When neutral V_O in La4Cu4O4SSe3 [P4mm, #99] (32-atom cell) is calculated with GW (G0W0@r2SCAN) (remark: doubtful), the computed max. energy gap near E_F is 1.741 eV.